We ran r2SCAN with hybrid band edges on a-Hf0.9Sc0.1O1.95/gallium nitride (remark: a learned potential made the glass; this method failed a lab check: barrier for electrons) and found that its electron barrier is 1.734 eV.
When KLaO2(0001) with a silver(111) overlayer is calculated with r2SCAN+rVV10 with HSE06 band edges (remark: this method failed a lab check: a barrier's change between two metals on one substrate), the electron barrier is 4.43 eV and the hole barrier is 0.702 eV.
When indium fluoride (01-12) with a silver(111) overlayer, fit 2 is calculated with r2SCAN+rVV10 with HSE06 band edges (remark: this method failed a lab check: a barrier's change between two metals on one substrate), the electron barrier is 1.34 eV and the hole barrier is 5.10 eV.
We ran r2SCAN with HSE06 band edges on VAu2/germanium(001) (remark: this method failed its lab check) and found that its electron barrier is 0.66 eV and its hole barrier is -0.01 eV.
We ran r2SCAN+rVV10 with HSE06 band edges on cubic zinc sulfide (100) with a ruthenium diboride (110) overlayer (remark: this method failed a lab check: a barrier's change between two metals on one substrate) and found that its electron barrier is 1.77 eV and its hole barrier is 1.63 eV.
We ran r2SCAN+rVV10 with HSE06 band edges on aluminum(001)/magnesium oxide (110) and found that its electron barrier is 2.19 eV.
When Zr3Si2/indium phosphide (110) is calculated with r2SCAN with HSE06 band edges (remark: this method failed its lab check), the electron barrier is 0.30 eV and the hole barrier is 1.04 eV.
We ran r2SCAN with HSE06 band edges on Ag3Sb/3C-SiC(110) (remark: this method failed its lab check) and found that its electron barrier is 0.47 eV and its hole barrier is 1.75 eV.